r²SCAN run on Sc2Ru12P7 (space group P-6) finished: states at the Fermi level = 0.48 per eV per atom